Computed values

Within PET-OMAD-S (machine-learned potential), antifluorite dipotassium monosulfide (K2S) is found to have a lowest optical-branch frequency at the BZ center (negative for an imaginary mode) of 125.0 cm⁻¹, a direction-averaged CLTE at 300 K of 32.15 10⁻⁶/K, a mode-averaged Grüneisen parameter at T = 300 K of 1.566, a Cp(300 K) of 75.72 J/(mol K) and a standard entropy at 298.15 K of 119.19 J/(mol K). In the lab, it shows a heat capacity of 74.7 J/(mol K) (298 K).